antimony tritelluride (Sb2Te3) (C2/m, monoclinic)
functional: GW (G0W0@r2SCAN)
calculated Eg (direct): 0.62 eV
spectral weight of the quasiparticle peak at the VBM: 0.74
QP weight at the CBM: 0.76
calculated band gap in the presence of spin-orbit coupling: 0.43 eV
calculated smallest same-k valence-to-conduction gap with SOC: 0.50 eV
experiment: Sb2Te3 (R-3m): band gap = 0.3 eV (300 K)

dibarium silicate (Ba2SiO4) (Pnma, orthorhombic)
functional: r2SCAN
calculated Eg (direct): 3.53 eV

orthoferrite YFO
functional: GW (G0W0@r2SCAN)
calculated Eg (direct): 2.93 eV
calculated band gap in the presence of spin-orbit coupling: 2.86 eV
spectral weight of the quasiparticle peak at the VBM: 0.72
QP weight at the CBM: 0.65
experiment: band gap = 2.6 eV, band gap = 2.58 eV

ZnIn2SnO6 (R3)
functional: HSE06
calculated Eg (direct): 2.97 eV
calculated band gap in the presence of spin-orbit coupling: 2.95 eV

CsCe(BO3)(CO3) (Cc, monoclinic)
functional: r2SCAN+rVV10
calculated Eg (direct): 1.68 eV

BaSn2O5 (Cmce, orthorhombic)
functional: HSE06
calculated Eg (direct): 3.33 eV
ρ_calc: 6.49 g cm⁻³
energy above the convex hull of competing phases: 106 meV atom⁻¹

ammonium chloride (NH4Cl) (P-43m, cubic)
functional: PBE0
calculated Eg (direct): 7.12 eV

Cs3Dy3ZrS8 (R-3m, rhombohedral)
functional: HSE06
remark: 4f levels left out
calculated Eg (direct): 2.64 eV

K2SeS2 (Cmc21)
functional: HSE06
calculated Eg (direct): 2.01 eV
calculated band gap in the presence of spin-orbit coupling: 1.99 eV

(H3O)AsF6 (P-1, triclinic)
functional: HSE06
calculated Eg (direct): 8.00 eV
calculated band gap in the presence of spin-orbit coupling: 7.95 eV

PaOTe (P4/nmm, tetragonal)
functional: HSE06
calculated Eg (direct): 0.44 eV

Pt(NH3)2(OH)Cl·H2O (P21/c)
functional: HSE06
calculated Eg (direct): 4.65 eV
calculated band gap in the presence of spin-orbit coupling: 4.51 eV
calculated smallest same-k valence-to-conduction gap with SOC: 4.51 eV

Na2InUCl8 (P2/m, monoclinic)
functional: HSE06
calculated Eg (direct): 1.48 eV

LiSrN (P42/mmc, tetragonal)
functional: B3LYP
calculated Eg (direct): 2.24 eV
calculated band gap in the presence of spin-orbit coupling: 1.66 eV
ρ_calc: 3.30 g cm⁻³
energy above the convex hull of competing phases: -28 meV atom⁻¹

Ni3VSe2S2 (Cmm2)
functional: HSE06
calculated Eg (direct): 1.37 eV

KLiHfO3 (Cmcm, orthorhombic)
functional: HSE06
calculated Eg (direct): 6.17 eV
calculated band gap in the presence of spin-orbit coupling: 5.80 eV
calculated smallest same-k valence-to-conduction gap with SOC: 6.15 eV